DFT results

According to CCSD(T) embedded in RPA+, interstitial Ca (Caᵢ) diffusion in indium sesquioxide (bixbyite, q=+2) (remark: this method missed its lab check) has a migration energy Em for 3D transport of 1.45 eV.
At the RPA+ on HSE06's orbitals level, the Bi–vacancy pair moving on the Si sublattice in silicon carbide (4H, q=-2, unpaired electrons: 1) (remark: The program warned of gap_may_close and lost_moment; this method missed its lab check) shows an E_mig (within the (0 0 1) plane) of 3.43 eV.
At the r²SCAN level, interstitial Na (Naᵢ) diffusion in zinc(II) sulfide (zinc-blende, q=+1) (remark: this method missed its lab check) shows a migration energy Em for 3D transport of 0.98 eV.
According to r²SCAN, interstitial Ag (Agᵢ) diffusion in stannic oxide (P4₂/mnm) (rutile, q=+2, unpaired electrons: 1) has a [0 0 1] migration barrier of 0.37 eV and a 3D migration energy Em (upper bound) of 1.50 eV.